First-principles data

r²SCAN predicts that Y2ScNiCu2Al3 (Amm2) has a hyperbolic window width of 0.00 eV and an average interband contribution to Im(ε) in the 800–2500 nm range of 29. r²SCAN predicts that Ag4AuZn8 (Pmm2) has a hyperbolic window width of 0.00 eV and an average interband contribution to Im(ε) in the 800–2500 nm range of 53. r²SCAN gives Ni5Ga2Sn (I4/mmm) a hyperbolic window width of 0.00 eV and an average interband contribution to Im(ε) in the 800–2500 nm range of 48. r²SCAN predicts that Ni2As3 (R-3c) has a hyperbolic window width of 0.00 eV and an average interband contribution to Im(ε) in the 800–2500 nm range of 50. r²SCAN gives VRu3 (Pmm2) a hyperbolic window width of 0.00 eV and an average interband contribution to Im(ε) in the 800–2500 nm range of 88. r²SCAN predicts that Sc2CuZn3 (Pmm2) has a hyperbolic window width of 0.00 eV and an average interband contribution to Im(ε) in the 800–2500 nm range of 35. r²SCAN gives ScFeCoSi2 (I-4m2) a hyperbolic window width of 0.00 eV and an average interband contribution to Im(ε) in the 800–2500 nm range of 24. r²SCAN predicts that LaScGa2Al2 (P-3m1) has a hyperbolic window width of 0.00 eV and an average interband contribution to Im(ε) in the 800–2500 nm range of 35. r²SCAN predicts that LaMnAgGe2 (I-4m2) has a hyperbolic window width of 0.00 eV and an average interband contribution to Im(ε) in the 800–2500 nm range of 24. r²SCAN gives Sr5MgGa4 (P4/mmm) a hyperbolic window width of 0.00 eV and an average interband contribution to Im(ε) in the 800–2500 nm range of 28. r²SCAN predicts that Y2PdGa6 (P-3m1) has a hyperbolic window width of 0.00 eV and an average interband contribution to Im(ε) in the 800–2500 nm range of 48. r2SCAN+rVV10 predicts that La8As3Se5 (R-3m) has a hyperbolic window width of 0.00 eV and an average interband contribution to Im(ε) in the 800–2500 nm range of 1.3.